First-principles data

DFT (r2SCAN) predicts that the 121Sb Mössbauer spectrum of Ba2Pd4SnSb3 (space group P-4m2) has a mean IS (vs. InSb) of 0.65 mm/s.
r2SCAN+rVV10 gives recoil-free γ-ray resonance absorption by antimony-121 in tetragonal Ca₈Sb₅Te (space group I-4, tetragonal) a mean IS (vs. InSb) of 1.25 mm/s.